r2SCAN run on Ag4Au3 (Immm) finished: worst-axis resistivity scaling figure of merit ρ_0 × λ = 11.6 ×10⁻¹⁶ Ω m²
PBEsol run on Hf3Zr2CrN6 (P2/m) finished: unit cell dimension a = 5.444 Å, lattice parameter b = 3.158 Å, c lattice constant = 7.705 Å, theoretical density = 10.71 g/cm^3, nearest-neighbor distance averaged over all atoms = 2.188 Å, β (conventional cell) = 90.26 deg
r2SCAN+rVV10 run on (01-12)-oriented Li2CdTe2 surface (P3m1) finished: surface energy σ = 0.3 J/m2
HSE06 run on MnNbO3F (P21/m) finished: max. abs. magnetic moment per Mn atom (within atomic spheres) = 4.13 Bohr magnetons
r2SCAN+rVV10 with HSE06 band edges run on CsAs2Se3 (Pnma), H_i center finished: (−1/+1) transition level above the valence band = 0.92 eV, (−1/+1) transition level below the conduction band = 1.15 eV
r2SCAN with HSE06 band edges run on Na5Nd4Si4O16F (I-4), Mg_Nd center, in the growth that favours it most (remark: further charges may be stable) finished: ΔH_f (E_F = E_VBM + E_g/2) = 0.58 eV
r2SCAN+rVV10 run on C18H14N2 (P21) finished: n(C 2p) per atom summed over filled states = 2.8, DOS-weighted average of E − E_VBM over occupied C 2p states = -5.39 eV, n(H 1s) per atom summed over filled states = 0.7, DOS-weighted average of E − E_VBM over occupied H 1s states = -6.47 eV, n(N 2p) per atom summed over filled states = 3.5, DOS-weighted average of E − E_VBM over occupied N 2p states = -5.15 eV
r2SCAN run on Ba3Au4 (Cmcm) finished: real part of the dielectric function at 633 nm = -4.2, ε_2 at 633 nm = 14
r2SCAN run on PbGe7O16 (P1) finished: V/N = 15 A^3/atom
r2SCAN run on Mg2TaN3 (C2/m) finished: electron mass in a direction 32° away from the perpendicular to the b–c plane = 0.32 m_0, electron m* (∥ b) = 0.33 m_0, conduction-band effective mass at 32° from the c axis = 1.3 m_0
r2SCAN run on Sc6GeAs2Se3 (C2/m) finished: imaginary part of the dielectric constant due to interband transitions at 3 eV = 8.9, imaginary part of the dielectric constant due to interband transitions at 5 eV = 8.9
r2SCAN run on VNi6Pt5 (Immm) finished: electronic density of states at the Fermi level N(E_F) = 1.00 per eV per atom
r2SCAN run on Zr4AgZn3 (P4/mmm) finished: V/N = 19 A^3/atom
TPSS run on ordered Mg0.2Zn0.8Se0.2Te0.8 (Imm2) finished: conduction-band effective mass = 0.12 m_0
HSE06 + spin-orbit coupling run on CdIn4As4S (R3m), p-type conduction finished: maximum PF/τ at 300 K = 2.6 ×10¹⁰ W/(m K² s), maximum PF/τ at 600 K = 8.6 ×10¹⁰ W/(m K² s)
r2SCAN run on CaGaF6 (Fm-3m) finished: V_zz at the Ca nucleus = 0.00 ×10²¹ V/m², V_zz at the Ga nucleus = 0.00 ×10²¹ V/m², V_zz at the F nucleus = 5.44 ×10²¹ V/m², asymmetry parameter of the electric field gradient at F = 0.00